Calculated properties

## Li₂PdPt (space group Pnma)
r²SCAN+rVV10 results
unit cell volume: 215.5 Å³
number of atoms in the cell: 16